PBEsol+DMFT gives AlCNbTi (P6̄m2, hexagonal) an electronic heat capacity coefficient γ of 3.536 mJ/(mol K²).

PBEsol+DMFT predicts that Ge₂La₂NbTi (P4̄m2, tetragonal) (under biaxial strain of -1% in the (001) plane) has an electronic heat capacity coefficient γ of 17.628 mJ/(mol K²).

r²SCAN+rVV10 gives CdCl₆Rb₄ (R3̄c, rhombohedral) a vibrational entropy (50 K) of 84 J/(mol K), a vibrational entropy (100 K) of 207 J/(mol K), a vibrational entropy (200 K) of 374 J/(mol K), a vibrational entropy (298 K) of 478 J/(mol K), a vibrational entropy (600 K) of 668 J/(mol K) and a vibrational entropy (1000 K) of 807 J/(mol K).

PBEsol+DMFT predicts that FeGeRhTi (F4̄3m, cubic) has an electronic heat capacity coefficient γ of 26.168 mJ/(mol K²).

r2SCAN gives B₂GaInNb₄ (P6̄m2, hexagonal) an energy above hull of 89 meV/atom, a cohesive energy of 5.92 eV/atom, a states at Fermi level of 0.28 per eV per atom, an unenhanced Sommerfeld coefficient of 5.36 mJ/(mol K²) and a density of 7.58 g/cm³.

r2SCAN gives CeLa₂Pt₃Sn₃ (Amm2, orthorhombic) an energy above hull of 6 meV/atom, a cohesive energy of 5.43 eV/atom, a states at Fermi level of 0.27 per eV per atom, an unenhanced Sommerfeld coefficient of 5.76 mJ/(mol K²), a density of 10.58 g/cm³ and a formation energy with spin-orbit coupling of -1.125 eV/atom.

r2SCAN predicts that GeIrLa₄ (P2₁/m, monoclinic) has an energy above hull of 83 meV/atom, a cohesive energy of 5.12 eV/atom, a states at Fermi level of 0.86 per eV per atom, an unenhanced Sommerfeld coefficient of 12.18 mJ/(mol K²), a density of 7.36 g/cm³ and a formation energy with spin-orbit coupling of -0.664 eV/atom.

PBEsol+DMFT gives Al₈Fe₄Hf (I4/mmm, tetragonal) (at a pressure of 2.5 GPa) an electronic heat capacity coefficient γ of 138.3 mJ/(mol K²).

r2SCAN gives IrNi₂Pd (R3̄m, rhombohedral) an energy above hull of 56 meV/atom, a cohesive energy of 5.09 eV/atom, a states at Fermi level of 0.78 per eV per atom, an unenhanced Sommerfeld coefficient of 7.32 mJ/(mol K²), a density of 13.42 g/cm³ and a formation energy with spin-orbit coupling of 0.032 eV/atom.

PBEsol+DMFT predicts that a (010)-oriented slab of GaGe₃Ti₂ (thickness: approx. 11 Å, indexing: ordered cell, substitution: Zr for outermost Ti) has an electronic heat capacity coefficient γ of 8.778 mJ/(mol K²).

r2SCAN gives Ca₃Pd₂Zn₂ (Pbcm, orthorhombic) an energy above hull of 0.0 meV/atom, a cohesive energy of 3.07 eV/atom, a states at Fermi level of 0.47 per eV per atom, an unenhanced Sommerfeld coefficient of 7.77 mJ/(mol K²) and a density of 4.88 g/cm³.

r2SCAN predicts that Zr2SeS2 (Immm) has an energy above hull of 58 meV/atom, a cohesive energy of 5.68 eV/atom, a states at Fermi level of 0.43 per eV per atom, an unenhanced Sommerfeld coefficient of 5.10 mJ/(mol K²) and a density of 5.02 g/cm³.

r²SCAN+rVV10 gives Nb2NiSe2S4 (C2/m) an isochoric heat capacity (50 K) of 41.4 J/(mol K), an isochoric heat capacity (100 K) of 107.1 J/(mol K), an isochoric heat capacity (200 K) of 176.4 J/(mol K), an isochoric heat capacity (298 K) of 200.7 J/(mol K), an isochoric heat capacity (600 K) of 217.8 J/(mol K) and an isochoric heat capacity (1000 K) of 222.3 J/(mol K).

r2SCAN predicts that AlCuFe (P4/nmm, tetragonal) has an energy above hull of 26 meV/atom, a cohesive energy of 4.25 eV/atom, a states at Fermi level of 0.45 per eV per atom, an unenhanced Sommerfeld coefficient of 3.18 mJ/(mol K²) and a density of 6.57 g/cm³.

r2SCAN predicts that CoRh6Pt (P4/mmm) has an energy above hull of 34 meV/atom, a cohesive energy of 5.38 eV/atom, a states at Fermi level of 1.06 per eV per atom, an unenhanced Sommerfeld coefficient of 20.00 mJ/(mol K²), a density of 13.21 g/cm³ and a formation energy with spin-orbit coupling of -0.004 eV/atom.

r2SCAN gives SrCdO2 (R-3m) a lowest optical phonon at the zone centre (negative if imaginary) of 101.0 cm⁻¹, a mean linear thermal expansion coefficient at 300 K of 12.48 10⁻⁶/K, a thermal expansion coefficient across the c axis at 300 K of 11.69 10⁻⁶/K, a thermal expansion coefficient along the c axis at 300 K of 14.07 10⁻⁶/K, a mean Grüneisen parameter at 300 K of 1.768 and a heat capacity at constant pressure at 300 K of 90.16 J/(mol K).

r2SCAN gives orthorhombic FeMnP a vibrational entropy (50 K) of 2.4 J/(mol K), a vibrational entropy (100 K) of 14.1 J/(mol K), a vibrational entropy (200 K) of 43.8 J/(mol K), a vibrational entropy (298 K) of 67.8 J/(mol K), a vibrational entropy (600 K) of 116.1 J/(mol K) and a vibrational entropy (1000 K) of 153.3 J/(mol K).

r2SCAN gives crystalline PtSn₄ a volume change on forming from the elements of -4.62 %, a heat of formation of -154.90 kJ/mol and an energy above competing phases of -3.75 kJ/mol.

PBEsol+DMFT gives S₃Se₅Ti₃V (P3m1, trigonal) ([11̄00] axis strained uniaxially by +1.5%) an electronic heat capacity coefficient γ of 17.40 mJ/(mol K²).

r2SCAN gives NZP-type BaO₂₄P₆Ti₄ an isochoric heat capacity (50 K) of 80 J/(mol K), an isochoric heat capacity (100 K) of 220 J/(mol K), an isochoric heat capacity (200 K) of 434 J/(mol K), an isochoric heat capacity (298 K) of 564 J/(mol K), an isochoric heat capacity (600 K) of 752 J/(mol K) and an isochoric heat capacity (1000 K) of 822 J/(mol K).

PBEsol+DMFT gives the (1 0 0) face of AlLa₂Ru₂ (Immm, orthorhombic) (film thickness 4.0 Å) an electronic heat capacity coefficient γ of 17.865 mJ/(mol K²).

r2SCAN predicts that Ge₂LaY (Pmc2₁, orthorhombic) has an energy above hull of 51 meV/atom, a cohesive energy of 4.87 eV/atom, a states at Fermi level of 0.54 per eV per atom, an unenhanced Sommerfeld coefficient of 5.04 mJ/(mol K²) and a density of 6.20 g/cm³.

r²SCAN+rVV10 predicts that O₃PdS (P2₁/m, monoclinic) has a vibrational entropy (50 K) of 9.5 J/(mol K), a vibrational entropy (100 K) of 28.5 J/(mol K), a vibrational entropy (200 K) of 65.0 J/(mol K), a vibrational entropy (298 K) of 95.5 J/(mol K), a vibrational entropy (600 K) of 164.5 J/(mol K) and a vibrational entropy (1000 K) of 223.0 J/(mol K).

r2SCAN gives O₅S₂Tb₂Ti₂ (I4/mmm, tetragonal) a vibrational entropy (50 K) of 15 J/(mol K), a vibrational entropy (100 K) of 60 J/(mol K), a vibrational entropy (200 K) of 160 J/(mol K), a vibrational entropy (298 K) of 241 J/(mol K), a vibrational entropy (600 K) of 411 J/(mol K) and a vibrational entropy (1000 K) of 547 J/(mol K).

PBEsol+DMFT gives the (0 1 0) face of AgIn₂Ni (Imm2, orthorhombic) (film thickness 4.3 Å) (remark: doubtful: the cells may differ in a second way, such as a distortion that only some of them made, so their differences needn't come from the stated change) an electronic heat capacity coefficient γ of 9.476 mJ/(mol K²).

r2SCAN predicts that Al₁₈Mg₃V₂ (Fd3̄m, cubic) has an energy above hull of 0.0 meV/atom, a cohesive energy of 3.60 eV/atom, a states at Fermi level of 0.40 per eV per atom, an unenhanced Sommerfeld coefficient of 21.6 mJ/(mol K²) and a density of 2.89 g/cm³.

PBEsol+DMFT gives Hf₂SSe₅V (P3m1, trigonal) an electronic heat capacity coefficient γ of 32.472 mJ/(mol K²).

PBEsol+DMFT predicts that the (0001) face of Pd₃Te₂ (R32, rhombohedral) (film thickness 5.3 Å) has an electronic heat capacity coefficient γ of 10.205 mJ/(mol K²).

PET-MAD, harmonic, at constant volume, on a structure that the potential relaxed and DFT didn't gives Ba₂FP (Pnma, orthorhombic) a harmonic heat capacity at 298 K by a learned potential of 95.6 J/(mol K).

PBEsol+DMFT gives CoPt₇ (I4/mmm, tetragonal) an electronic heat capacity coefficient γ of 97.92 mJ/(mol K²).

r2SCAN gives Cu₂Ni₆V (P6̄2m, hexagonal) an energy above hull of 117 meV/atom, a cohesive energy of 4.47 eV/atom, a states at Fermi level of 0.65 per eV per atom, an unenhanced Sommerfeld coefficient of 13.77 mJ/(mol K²) and a density of 8.93 g/cm³.

r²SCAN+U predicts that quadruple perovskite Cu₃Fe₄O₁₂Tm has a vibrational entropy (50 K) of 28 J/(mol K), a vibrational entropy (100 K) of 90 J/(mol K), a vibrational entropy (200 K) of 242 J/(mol K), a vibrational entropy (298 K) of 376 J/(mol K), a vibrational entropy (600 K) of 676 J/(mol K) and a vibrational entropy (1000 K) of 920 J/(mol K).